- trigonal CoNNa2 (P-3m1), double counting: fixed, bands: r2scan, kelvin: 600: r²SCAN+DMFT at 600 K with a fixed double counting proportion of states on the magnetic ions at the poorer edge of the DMFT band gap, defined as 0 if the gap is absent or set by a broad band 0.00 %
- tetragonal Al4CoFe3 (P4/mmm), j: 0.65, double counting: fixed, bands: pbesol, kelvin: 600: PBEsol+DMFT at 600 K with J = 0.65 eV and a fixed double counting proportion of states on the magnetic ions at the poorer edge of the DMFT band gap, defined as 0 if the gap is absent or set by a broad band 0.00 %
- BaTiSi3O9(11-20) (P-6c2) covered by Ru5Si3(100) (Pbam): r²SCAN+rVV10 shortest nearest-neighbour distance across the interface 1.74 Å, interface dipole Δ -0.87 eV
- trigonal Al3Ge2O14SbSr3 (P321), Al-site vacancy: r²SCAN with HSE06 band edges zero-phonon transition energy for electron capture by the q = -2 defect 2.26 eV, structural relaxation energy after a defect of charge -2 captures an electron 1.49 eV, mean phonon energy of the q → q − 1 electron-capture transition with q = -2 53 meV, HR factor S, lower limit (e⁻ capture, charge state -2) 28.0, classical electron capture barrier for charge state -2 0.10 eV, luminescence peak if a centre of charge -2 captures an electron radiatively 0.77 eV
- tetragonal N2OZr2 (I4/mmm): r2SCAN meta-GGA mean Zr Bader volume 12.3 Å^3, mean O Bader volume 23.4 Å^3, mean N Bader volume 18.8 Å^3
- rhombohedral Mn4SbSe8 (R-3m): r2SCAN meta-GGA ρ × λ (worst axis) 72.1 ×10⁻¹⁶ Ω m², spin polarization of the current 100 %
- orthorhombic Al2N3Y (Cmc21), hole transport: r²SCAN + SOC maximum power factor per unit relaxation time (PF/τ) at 300 K 8.3 ×10¹⁰ W/(m K² s), maximum power factor per unit relaxation time (PF/τ) at 600 K 22 ×10¹⁰ W/(m K² s), maximum power factor per unit relaxation time (PF/τ) at 900 K 34 ×10¹⁰ W/(m K² s)
- palladium disulfide/HfSSe vdW heterojunction: r²SCAN+rVV10 with HSE06 band edges (remark: this method failed a lab check: barrier for holes) valence band offset (bottom layer relative to the top layer) 0.032 eV
- monoclinic MgSc4Y5 (P2/m): r2SCAN meta-GGA Y 4d partial density of states at the Fermi level per eV per Y atom 0.83, Sc 3d partial density of states at the Fermi level per eV per Sc atom 0.85
- orpiment (As2S3), (010)-oriented surface, outermost layer S, subsurface S and As, from the bulk band edges: HSE06 hybrid DFT surface electron affinity χ 3.61 eV
- orthorhombic Ag2CuSbTe4 (Cmmm): MACE-MPA-0 (machine-learned potential) (remark: doubtful: the cell and its end members may not have kept one structure) enthalpy of mixing ΔH_mix from the C2/m end members Ag3SbTe4 and Cu3SbTe4 2.303 meV per atom
- RbSH (P21/m): r²SCAN+rVV10 C46 1.0 GPa
- monoclinic F12Ge5 (P21/c): r2SCAN meta-GGA minimum germanium–fluorine bond distance d_min 1.76 Å
- hexagonal Ge3Pt7Si (P-6m2): DFT (PBEsol) (remark: doubtful: it relaxed to a cell whose proportions differ from the given one's by over 8%) E_form -0.33 eV per atom
- orthorhombic Pt2Si2Y3 (Cmcm): r2SCAN meta-GGA unscreened free-carrier plasma energy ħω_p 3.07 eV, smallest principal Drude plasma energy ħω_p 1.76 eV, lowest plasmon energy ħω_pl 15.48 eV, solar-weighted absorptance of an optically thick sample 50 %, visible transmittance T_vis at a film thickness of 10 nm 30 %, hyperbolic bandwidth 0.00 eV
- monoclinic Cd4S3Te (Pm): r2SCAN meta-GGA cell volume per atom 27.6 Å³ per atom
- tetragonal O4Sn3 (P42/mbc), calculated at 300 K: r2SCAN meta-GGA lattice thermal conductivity (κl) along [100] 5.1 W m⁻¹ K⁻¹, phonon thermal conductivity along b 5.1 W m⁻¹ K⁻¹, lattice part of the thermal conductivity along c 10 W m⁻¹ K⁻¹
- Ge4TeSe3 (Pmn21), Se vacancy, site 2a at 0 0.76 0.03, in the growth that favours it most: r²SCAN+rVV10 with HSE06 band edges (remark: further charges may be stable; By its imaginary polar vibration the perfect crystal would distort at 0 K, and these numbers are for the undistorted form) formation energy in the +2 charge state with the Fermi level at the valence band maximum 1.27 eV, formation energy in the 0 charge state with the Fermi level at the valence band maximum 1.52 eV, formation energy in the -2 charge state with the Fermi level at the valence band maximum 1.69 eV
- cubic F6Fr2TlYb (Fm-3m): r2SCAN meta-GGA average electron effective mass 48.00 m_0
- phosgenite (CCl2O3Pb2): r2SCAN meta-GGA distance to the convex hull 0.0 meV per atom, cohesive energy Ec 4.52 eV per atom, density ρ 6.09 g/cm3, ΔHf (incl. SOC) -1.386 eV per atom; vs expt.: density 6.13 g/cm³ (phosgenite)
- monoclinic Cl6HfK2 (P21/c): r²SCAN+rVV10 shifted to the HSE06 gap photon energy at which the direct absorption coefficient reaches 1 μm⁻¹ 5.70 eV, theoretical absorption onset relative to the band gap 0.10 eV, photon energy at which the direct absorption coefficient reaches 10 μm⁻¹ 5.81 eV, direct-transition absorption coefficient α(589 nm) 0.00 per μm, ideal solar cell efficiency η (thickness L = 0.5 μm, direct absorption) 0.0 %
- TaTe4I (P-1), sheet, 1 layer: rVV10 cleavage energy Ecl 0.38 J m⁻²
- hexagonal IrLiNb (P-62m): r2SCAN meta-GGA cell volume per atom 14.7 Å³ per atom
- hexagonal Ir2La3RhSn3 (P-62m): r2SCAN meta-GGA principal component of the electric field gradient at the tin site -11.3 ×10²¹ V/m², asymmetry parameter of the electric field gradient at Sn 0.41